TbMnAsTe (No. 59) was studied in r2SCAN+rVV10, where its ρ equals 6.93 g/cm^3 and its decomposition energy ΔEd (compound minus competing phases) equals 37 meV/atom.

P-type transport in yttrium polyphosphate (No. 9) was studied in HSE06 + spin-orbit coupling (remark: The holes are so heavy that they may hop rather than move in bands, which the calculation assumes), where its Seebeck coefficient at 300 K and a carrier concentration of 1e+18 cm⁻³ equals 735 uV/K, its Seebeck coefficient at 300 K and a carrier concentration of 1e+19 cm⁻³ equals 537 uV/K, its Seebeck coefficient at 300 K and a carrier concentration of 1e+20 cm⁻³ equals 339 uV/K and its Seebeck coefficient at 300 K and a carrier concentration of 1e+21 cm⁻³ equals 144 uV/K.